DFT results

## trigonal KMoOsO6 (P312, no. 149), with the lattice vectors of KCrOsO6
r²SCAN results
remark: doubtful: two programs disagree under PBEsol
⟨d⟩ from the Mo site to its 6 NNs: 1.917 angstrom

## KGe2N3 (Cmc21)
r²SCAN results
calculated minimum vertical gap between the valence and conduction bands: 2.29 eV